Computed values

When MoIr in P4/mmm, no. 123 is calculated with PBEsol+DMFT, the γ is 2.568 mJ/(mol K²).
We ran PBEsol+DMFT on Ti4InC2S in P-6m2, no. 187 and found that its γ is 5.576 mJ/(mol K²).
We ran PBEsol+DMFT on HfNbCSi in P-3m1, no. 164 and found that its γ is 3.616 mJ/(mol K²).
We ran PBEsol+DMFT on CoAlSi in P2_1/m, no. 11 and found that its γ is 4.197 mJ/(mol K²).